First-principles data

Q: What does PBEsol give for Al7P4Sb2As (space group No. 1)?
A: The average electronic part of the relative permittivity is 9.824 and the polarization-averaged long-wavelength refractive index is 3.134.

Q: What does r2SCAN give for Ni3Hf2 (space group No. 139)?
A: The Hf 5d electron count per atom (filled states) is 3.2, the Hf 5d-band center vs. EF (occupied states) is -2.71 eV, the Ni 3d electron count per atom (filled states) is 8.8 and the Ni 3d-band center vs. EF (occupied states) is -2.12 eV.